Calculated properties

r²SCAN gives ordered Na₀.₇₅Li₀.₂₅Cl₀.₇₅Br₀.₂₅ (space group P4/mmm, No. 123) (remark: doubtful: the cell and its end members may not have kept one structure) an enthalpy of mixing ΔH_mix from the Pm3̄m end members Li₄Cl₃Br and Na₄Cl₃Br of 17.96 meV atom⁻¹.